Calculated properties

MgHf<sub>2</sub>O<sub>5</sub> (Cmcm), mobile electrons by r²SCAN+SOC => Seebeck coefficient at 900 K (doping 1e+18 per cm³) -713 μV/K, Seebeck coefficient at 900 K (doping 1e+19 per cm³) -515 μV/K, Seebeck coefficient at 900 K (doping 1e+20 per cm³) -321 μV/K, Seebeck coefficient at 900 K (doping 1e+21 per cm³) -147 μV/K
BaCa<sub>2</sub>S<sub>3</sub> (P-3m1), mobile electrons by HSE06+SOC => Seebeck coefficient at 900 K (doping 1e+18 per cm³) -644 μV/K, Seebeck coefficient at 900 K (doping 1e+19 per cm³) -446 μV/K, Seebeck coefficient at 900 K (doping 1e+20 per cm³) -252 μV/K, Seebeck coefficient at 900 K (doping 1e+21 per cm³) -88 μV/K
HfZr2Se6 (P-3m1), holes by HSE06+SOC => Seebeck coefficient at 900 K (doping 1e+18 per cm³) 258 μV/K, Seebeck coefficient at 900 K (doping 1e+19 per cm³) 420 μV/K, Seebeck coefficient at 900 K (doping 1e+20 per cm³) 240 μV/K, Seebeck coefficient at 900 K (doping 1e+21 per cm³) 79 μV/K
RuPSe (P2<sub>1</sub>/c), mobile electrons by HSE06+SOC => Seebeck coefficient at 900 K (doping 1e+18 per cm³) -88 μV/K, Seebeck coefficient at 900 K (doping 1e+19 per cm³) -491 μV/K, Seebeck coefficient at 900 K (doping 1e+20 per cm³) -325 μV/K, Seebeck coefficient at 900 K (doping 1e+21 per cm³) -156 μV/K